Computed values

Calculations on B2 AuCd with r2SCAN yield a ρ of 13.65 g cm⁻³, an energy relative to competing phases of 5 meV/atom, an atomization energy per atom of 2.46 eV atom⁻¹ and a N(E_F) of 0.24 per eV per atom. In the lab, AuCd (trigonal, P31m) shows a density of 14.02 g/cm³ (298 K, X-ray density, X-ray diffraction). Calculations on MnP2O6 (space group C2/c) with r2SCAN+U yield a ρ of 3.24 g cm⁻³. When MnP2O6 (amorphous) is measured, the density is 2.92 g/cm³ (melt-quenched glass). Calculations on barium fluoride (BaF2) (space group P-62m, #189) with r2SCAN yield a ρ of 5.47 g cm⁻³, an energy relative to competing phases of 24 meV/atom and an atomization energy per atom of 5.42 eV atom⁻¹. Measurements on BaF2 (Fm-3m) find a cohesive energy of 5.31 eV per atom (heats of formation). Measurements on BaF2 (fluorite, Fm-3m) find a density of 4.83 g/cm³. Calculations on radium lead tungsten oxide (RaPb4WO8) (space group P-4n2, #118) with r2SCAN yield a ρ of 7.83 g cm⁻³, an energy relative to competing phases of 47 meV/atom and an atomization energy per atom of 4.98 eV atom⁻¹. With r2SCAN, we obtain for strontium zinc antimonide (SrZn2Sb2) (space group Pnma, #62) a ρ of 5.79 g cm⁻³, an energy relative to competing phases of 23 meV/atom and an atomization energy per atom of 2.55 eV atom⁻¹. With r2SCAN, we obtain for barium strontium molybdenum oxide (Ba2SrMoO6) (space group C2/m, #12) a ρ of 5.84 g cm⁻³, an energy relative to competing phases of -16 meV/atom and an atomization energy per atom of 5.72 eV atom⁻¹. Calculations on Cd1 I1 N1 Zn1 (space group Pnma, #62) with r2SCAN yield a ρ of 5.79 g cm⁻³, an energy relative to competing phases of 52 meV/atom and an atomization energy per atom of 2.40 eV atom⁻¹. With r2SCAN+rVV10, we obtain for CsGaS2 (space group I222) a ρ of 2.86 g cm⁻³ and an atomization energy per atom of 3.63 eV atom⁻¹. Calculations on TcO2·2H2O (space group C2/m) with r2SCAN+rVV10 yield a ρ of 3.98 g cm⁻³, an energy relative to competing phases of 64 meV/atom and an atomization energy per atom of 4.26 eV atom⁻¹. With PBE, we obtain for LuNi3 intermetallic (space group R-3m, #166) a ρ of 10.38 g cm⁻³, an energy relative to competing phases of -10 meV/atom, an atomization energy per atom of 5.04 eV atom⁻¹ and a N(E_F) of 1.11 per eV per atom. Calculations on titanium rhenium silicide (Ti5ReSi4) (space group P4/m, #83) with r2SCAN yield a ρ of 6.10 g cm⁻³, an atomization energy per atom of 5.75 eV atom⁻¹ and a N(E_F) of 0.395 per eV per atom. With r2SCAN, we obtain for cerium titanium nitride (Ce3Ti2N6) (space group I4/mmm, #139) a ρ of 6.68 g cm⁻³, an energy relative to competing phases of -49 meV/atom and an atomization energy per atom of 6.31 eV atom⁻¹.